Q: What does r2SCAN+U (on a learned potential's structures, which DFT didn't relax again where its forces were small, with any size correction from that potential's own relaxations) give for neodymium dititanate pyrochlore (ion: O, by: vacancy, directions: 3)?
A: The migration barrier for O by vacancies in all three directions is 0.44 eV.